* Li2BiSbSe4 in P2/m: r2SCAN distance between the nearest lithium and selenium atoms 2.81 Å, distance between the nearest antimony and selenium atoms 2.89 Å, distance between the nearest bismuth and selenium atoms 2.94 Å
* BaBiBO4 in C2/m: PBEsol (remark: without LO-TO splitting) highest optical phonon frequency at Γ 1277 1/cm
* Li2Au2Ni in P4/mmm, (1,1) superlattice: SevenNet-l3i5 (machine-learned potential) G_VRH 21.87 GPa, aggregate Young's modulus Y (VRH) 59.25 GPa, Poisson's ratio from the Hill-averaged bulk and shear moduli 0.355, isotropic aggregate V_P 3.020 km s⁻¹, transverse elastic wave velocity in the polycrystal 1.433 km s⁻¹, Debye temperature from elastic constants 196.6 K
* AlSiP3 in Pnma, (010) surface, ending in half a plane of P over Al: r2SCAN E_vac − E_F 5.07 eV
* Mg2NiO3 in P-3m1, at 300 K: r2SCAN+U lattice thermal conductivity along the a axis 28 W/m·K, b-direction phonon thermal conductivity k_ph 28 W/m·K, κ_L along c 19 W/m·K
* CaIr2Zn4 in I4/mmm: r2SCAN formation enthalpy -0.34 eV/atom
* Cu3Ge in Fm-3m: r2SCAN formation enthalpy 0.07 eV/atom
* monoclinic HfO2 in P21/c, Si on Hf's site next to Zr on Hf's site: HSE06 (remark: some electrons of Si_Hf–Zr_Hf(-2) may be the host's own; shallow levels aren't counted) lowest stable charge state -2 e
* C2H4O2N2 in P21/c: r2SCAN+SOC energy separation of the spin-split valence bands 0.00 meV, linear spin-splitting coefficient for holes 0.00 eV Å, SOC-induced conduction-band spin splitting 0.00 meV, conduction-band spin-splitting coefficient α 0.00 eV Å
* Rb3AuCl2 in I4/mmm: r2SCAN+rVV10 density-of-states mass of conduction electrons 2.1 mₑ, effective density of states in the conduction band at 300 K 7.4e+19 cm^-3, E_CB2 − E_CB1 1.03 eV, m_h 1.1 mₑ, m*_DOS,h 4.2 mₑ, N_V (300 K) 2.1e+20 cm^-3
* Mg2Ge3O8 in C2/m, Fe on Mg's site: r2SCAN with HSE06 band edges charge-state transition level (+1/+2) under the CBM 4.57 eV, charge-state transition level (0/+1) referenced to the VBM 3.23 eV, charge-state transition level (0/+1) under the CBM 2.09 eV
* WAlB in Cmcm: r2SCAN W a-axis RMS displacement at 298 K 0.045 Å, rms displacement u_rms of W along [010] at T = 298 K 0.047 Å, rms vibrational amplitude of tungsten in the c direction at 298 K 0.044 Å, Al a-axis RMS displacement at 298 K 0.066 Å, rms displacement u_rms of Al along [010] at T = 298 K 0.059 Å, rms vibrational amplitude of aluminum in the c direction at 298 K 0.067 Å
* MgBeS2 in I-42d, substitutional Al impurity at the Be site, under the most favorable growth conditions for the defect: r2SCAN with HSE06 band edges formation energy for E_F in the middle of the band gap -0.57 eV
* Li7VN4 in P42/nmc, at 300 K: r2SCAN phonon thermal conductivity in the a direction inside one 100 nm grain 4.0 W/m·K, phonon thermal conductivity in the b direction inside one 100 nm grain 4.0 W/m·K, c-axis κ_ph within one 100 nm crystallite 5.7 W/m·K
* AuIn in Cmcm: HSE06 calculated bandgap 0.00 eV; vs experimental value: AuIn (phase not stated): band gap 0 eV (a metal, no gap)
* LaTi6O12 in Cm: r2SCAN+U convex hull distance ΔE_hull 62 meV atom⁻¹, mass per unit volume 4.64 g/cm^3